First-principles data

CsAgF2 (R-3m) by LDA → unit cell volume (hexagonal axes, 12 atoms) 212.3 Å³, volume per atom 17.69 Å³
tetragonal zinc manganite (I41/a, No. 88) by SevenNet-0 (machine-learned potential) (remark: not the ground state) → unit cell volume 314.6 Å³, number of formula units Z 4
rhombohedral rubidium azide (R-3m, No. 166) by GGA-PBEsol → unit cell volume (hexagonal axes, Z = 3) 277.0 Å³
triclinic VTaTe5Se3 (P1, No. 1) by PET-OMat-S (machine-learned potential) → unit cell volume (Z = 1) 265.3 Å³
CoPdNi4B2 (Pm) by GGA-PBEsol → unit cell volume 77.07 Å³, number of atoms in the cell 8, volume per atom 9.633 Å³
hexagonal AlTaHfC (P-6m2, No. 187) by MACE-MPA-0 (machine-learned potential) → unit cell volume 123.5 Å³, number of formula units Z 2
Pb5S2Se2Te (C2/m) by GGA-PBEsol → cell volume (20 atoms) 567.1 Å³
tetragonal NbTaSi2P2 (P4mm, No. 99) by GGA-PBEsol → conventional cell volume (6 atoms) 88.92 Å³
tetragonal MoFr2F5 (P4/mmm, No. 123) by r2SCAN+U → cell volume 195.1 Å³, number of atoms in the cell 8
LiBaYTe3 (Cmcm) by r²SCAN → unit cell volume (24 atoms) 783.8 Å³
orthorhombic Al4NAs3 (Amm2, No. 38) by GFN1-xTB (tight binding) (remark: doubtful: it relaxed to a cell whose proportions differ from the given one's by over 8%) → conventional cell volume (Z = 2) 292.2 Å³
tetragonal copper(I) selenide (P43212, No. 96) by r²SCAN → unit-cell volume (12 atoms) 196.1 Å³
Cs2PdH4 (P42/mnm) by MACE-MPA-0 (machine-learned potential) → conventional cell volume 345.2 Å³, number of formula units Z 2, volume per atom 24.66 Å³
2H delafossite copper gallium oxide by LDA+U → volume of the conventional unit cell 86.31 Å³, number of atoms in the cell 8, volume per atom 10.79 Å³
tetragonal NiZr4Ge (I422, No. 97) by r²SCAN → unit cell volume (12 atoms) 231.2 Å³
orthorhombic nitryl fluoride (Cmcm, No. 63) by r2SCAN+rVV10 → volume of the conventional unit cell (16 atoms) 208.0 Å³, volume per atom 13.00 Å³
hexagonal In3RhSc3Si2 (P-62m, No. 189) by r²SCAN → unit cell volume (9 atoms) 174.2 Å³
hexagonal InAuO2 (P63/mmc, No. 194) by GGA-PBEsol → unit-cell volume 117.3 Å³, number of formula units Z 2
monoclinic ZrBaAsPO8 (Cm, No. 8) by MACE-MPA-0 (machine-learned potential) → unit-cell volume (Z = 2) 391.4 Å³
cubic MgLi2Si (F-43m, No. 216) by r²SCAN → conventional cell volume (Z = 4) 257.3 Å³
rhombohedral ZnHgSe2 (R3m, No. 160) by Stillinger-Weber (force field) → cell volume (hexagonal axes, 12 atoms) 303.3 Å³
rhombohedral zinc chloride (R-3m, No. 166) by rVV10 → unit cell volume (hexagonal axes, Z = 3) 194.6 Å³, volume per atom 21.62 Å³
K3GeSe3 (C2/m) by WC → unit cell volume (Z = 4) 860.3 Å³
monoclinic Au2La3Si4 (C2/m, No. 12) by PET-OMAD-S (machine-learned potential) → cell volume 396.7 Å³, number of atoms in the cell 18, volume per atom 22.04 Å³
tetragonal Nb2AcYO8 (I-4, No. 82) by r2SCAN+rVV10 → volume of the unit cell 327.6 Å³, number of formula units Z 2, volume per atom 13.65 Å³
trigonal AlAg2Co2As (P3m1, No. 156) by GGA-PBE → unit-cell volume 92.45 Å³, number of atoms in the cell 6
tetragonal Zn8AgCu4 (I4/mmm, No. 139) by r²SCAN → unit cell volume 356.5 Å³, number of formula units Z 2
TiO(NO3)2 (P-421c) by r2SCAN+rVV10 → cell volume (Z = 8) 940.0 Å³
cubic PtRhTiMg (F-43m, No. 216) by r²SCAN → volume of the unit cell 240.5 Å³, number of atoms in the cell 16, volume per atom 15.03 Å³
In3Al2P4Sb (R3m) by r²SCAN → volume of the unit cell (hexagonal axes, 30 atoms) 760.8 Å³
monoclinic Ga2Al3InN6 (Cm, No. 8) by r2SCAN+D3(BJ) → unit cell volume (24 atoms) 272.6 Å³, volume per atom 11.36 Å³
tetragonal CuNiCaSi2 (I-4m2, No. 119) by r²SCAN → conventional cell volume (10 atoms) 155.5 Å³